Simulation summary

Q: What does r2SCAN+rVV10 give for NaLiPo [No. 129]?
A: The convex hull distance ΔE_hull is 0.0 meV per atom, the atomization energy per atom is 2.72 eV/atom, the density is 4.97 g/cm³ and the heat of formation with spin-orbit effects included is -0.912 eV/atom.

Task: estimate the r2SCAN result for Sr₂Ti₆O₁₁N₂ [No. 8].
Answer: convex hull distance ΔE_hull 54 meV per atom, atomization energy per atom 6.52 eV/atom and density 4.22 g/cm³

Q: What does r2SCAN give for TbMoO4Cl [C2/m] (remark: 4f levels left out)?
A: The convex hull distance ΔE_hull is 0.0 meV per atom and the density is 4.83 g/cm³.

Task: estimate the r2SCAN result for Na₂CuBe₂O₄ (sodium copper beryllium oxide) [No. 12].
Answer: convex hull distance ΔE_hull 33 meV per atom, atomization energy per atom 4.76 eV/atom and density 3.28 g/cm³